Q: What does r²SCAN give for NaLa3Zn4I2 [R-3m]?
A: The ω<sub>p</sub>,mid/ω<sub>p</sub>,min is 4.7.